DFT results

LaIn2SnTe4 [P2/m] | r2SCAN+rVV10 | computed E_g (with SOC) 0.00 eV
K₂Pu₂Cl₇ [Cmmm, No. 65] | r2SCAN+rVV10 | computed E_g (with SOC) 0.00 eV
Sc₅Rh₄Au [P4/mmm, No. 123] | r2SCAN meta-GGA | computed E_g (with SOC) 0.00 eV
Fr₄FeGa₃S₈ [P1, No. 1] | r2SCAN+rVV10 | computed E_g (with SOC) 1.67 eV
HfPtZn [Cmcm, No. 63] | r2SCAN meta-GGA | computed E_g (with SOC) 0.00 eV
Y₅Pt₂Au₂ [Cmce, No. 64] | r2SCAN meta-GGA | computed E_g (with SOC) 0.00 eV
TaPdGa [I4mm] | r2SCAN meta-GGA | computed E_g (with SOC) 0.00 eV
Sc₄Sn₂C [I4/mmm, No. 139] | HSE06 hybrid DFT | computed E_g (with SOC) 0.00 eV
Au₅In₂Ga₂ [C2/m, No. 12] | r2SCAN meta-GGA | computed E_g (with SOC) 0.00 eV
ZrₓSi₁₋ₓO₂ (x = 0.975) [P2₁/c, No. 14], substitutionally disordered alloy | HSE06 hybrid DFT | computed E_g (with SOC) 5.25 eV | computed min. direct gap 5.32 eV
YₓIn₁₋ₓTaO₄ (x = 0.5) [P2/c, No. 13], substitutionally disordered alloy | HSE06 hybrid DFT | computed E_g (with SOC) 5.44 eV
Tl₄SmY₃S₈ [R3̄m, No. 166] | HSE06 hybrid DFT (remark: 4f levels left out) | computed E_g (with SOC) 1.92 eV
CeAmSe3 [Cmcm] | r2SCAN+rVV10 | computed E_g (with SOC) 0.00 eV
BaYAuSi3 [Fmmm] | r2SCAN meta-GGA | computed E_g (with SOC) 0.00 eV
Nb₂RhAu [P4/mmm, No. 123] | r2SCAN meta-GGA | computed E_g (with SOC) 0.00 eV
ScMg₄Pt₁₅ [P4/mmm, No. 123] | r2SCAN meta-GGA | computed E_g (with SOC) 0.00 eV